DFT results

formula, space group, system, functional, remark, result
Rb2PtI2Br4, I4/mmm, -, r²SCAN+rVV10, -, electron effective mass m_n* (density of states) 0.48 m₀; effective conduction band density of states (300 K) 8.3e+18 cm⁻³; splitting between the lowest and second-lowest conduction bands 1.04 eV; m_h* 1.0 m₀; m_h* (DOS) 3.0 m₀; N_v at 300 K 1.3e+20 cm⁻³
Ba(C2H2O4)(C2O4)·2H2O, C2/c, negative charge carriers (e⁻), r²SCAN + spin-orbit coupling, "The electrons are so heavy that they may hop rather than move in bands, which the calculation assumes", Seebeck coefficient at 600 K and a carrier concentration of 1e+18 cm⁻³ -790 uV/K; Seebeck coefficient at 600 K and a carrier concentration of 1e+19 cm⁻³ -591 uV/K; Seebeck coefficient at 600 K and a carrier concentration of 1e+20 cm⁻³ -392 uV/K; Seebeck coefficient at 600 K and a carrier concentration of 1e+21 cm⁻³ -186 uV/K
O3SrZr(001) surface, C2/c, slab thickness = 11.1 Å, DFT-PBEsol, -, γ_surf 1.0 J m-2
F6IrTl, R-3, -, DFT-r2SCAN, -, electron effective mass in the ab plane 8.1 m₀; effective electron mass in the c direction 1.8 m₀
α-PtTi, -, -, vdW-DF-cx, -, Ti spin moment 0.00 Bohr magnetons
K2O6Sr2Te, C2/m, -, DFT-r2SCAN, -, magnitude of the Sr quadrupole coupling constant 79.1 MHz; highest Sr NQR frequency 13.1 MHz; principal component of the electric field gradient at the tellurium site 1.51 ×10²¹ V/m²; quadrupole asymmetry parameter for tellurium 0.08
Ag5F12Fe2, C2/m, -, r²SCAN+U, -, hole effective mass along [010] 3.9 m₀; effective hole mass parallel to a 5.4 m₀
CaZnO2, Pna21, "Cl on O's site, site 4a at 0.1 0.14 0.45", r²SCAN with HSE06 band edges, -, trap level E_t − E_v (+1/0) 3.77 eV; trap depth E_c − E_t (+1/0) 0.07 eV